First-principles data

According to HSEsol, PbRhF6 (space group R-3m) (remark: another spin order may be lower) has a net moment per formula unit of 1.00 μB.

According to r²SCAN, NbRe (space group Pm$\bar{3}$m) has a magnetic moment of 0.00 μB per formula unit.